Simulation summary

[SevenNet-l3i5 (machine-learned potential)] LaLuIn2O6 [I-42m, tetragonal]: unit cell volume = 274.8 Å³, number of formula units Z = 2